Within r2SCAN, SrYGa3 in Cmcm is found to have an enthalpy of formation of -0.6 eV/atom.
AcBa2O6U in P2_1/c, monoclinic was studied in r2SCAN+U, where its enthalpy of formation equals -3.5 eV/atom.
Ag2CdS3SeSn in P1, triclinic was studied in HSE06+D3, where its enthalpy of formation equals -0.4 eV/atom.
Co5Fe3O24P6 in P-1, triclinic was studied in r2SCAN+U, where its enthalpy of formation equals -2.1 eV/atom.
Within r2SCAN, KO8 in F222, orthorhombic is found to have an enthalpy of formation of -0.2 eV/atom.
Within PBEsol, InLuO8W2 in P-3m1, trigonal is found to have an enthalpy of formation of -2.3 eV/atom.
AgCoZr2 in P4/mmm, tetragonal was studied in r2SCAN, where its enthalpy of formation equals -0.1 eV/atom.
CrIr5Ti2 in Pbam, orthorhombic was studied in r2SCAN, where its enthalpy of formation equals -0.7 eV/atom.